DFT results

| compound | symmetry | case | theory | remark | result |
|---|---|---|---|---|---|
| C₁₂H₁₂N₁₀NiO₄S₂ | No. 2 | - | HSE06 | - | calculated minimum direct energy gap 3.58 eV |
| K₃Re₂OBr₁₀ | No. 97 | - | HSE06 | - | calculated bandgap energy 1.26 eV |
| Mg4AuIn | Pmmm | - | r2SCAN | - | volume 22.2 Å³/atom |
| Fr2KRuF6 | Fm-3m | - | HSE06 | - | calculated bandgap energy 2.66 eV |
| TaWB2 | Amm2 | - | r2SCAN | - | ε_2 at 3 eV excluding the intraband (Drude) term 15; ε_2 at 5 eV excluding the intraband (Drude) term 15 |
| ordered Sn₀.₅Ge₀.₅Te | No. 6 | n-type conduction | r²SCAN + SOC | The undoped crystal's own electrons and holes change the coefficient by 10 μV/K or more up to 10¹⁸ per cm³ at 300 K, up to 10¹⁹ at 600 K and up to 10²⁰ at 900 K, and the second set's often at heavier doping and lower temperature too. Those values, of which some even have their sign reversed, hang on the gap, and on giving electrons and holes the same relaxation time. r2SCAN usually makes a gap too narrow. HSE06 gives these bands a gap of 0.16 eV | maximum PF/τ at 300 K 18 ×10¹⁰ W/(m K² s); maximum PF/τ at 600 K 71 ×10¹⁰ W/(m K² s); maximum PF/τ at 900 K 150 ×10¹⁰ W/(m K² s) |
| Cu2ZnSiS4 | Pmn21 | N on S's site, site 2a at 0 0.68 0.34 | HSE06 | further charges may be stable | E(0/-1) - E_VBM 0.60 eV; E_CBM - E(0/-1) 2.07 eV |
| CaSmNiFeO₆ | No. 146 | - | r²SCAN+U | - | ΔE_f -2.34 eV/atom |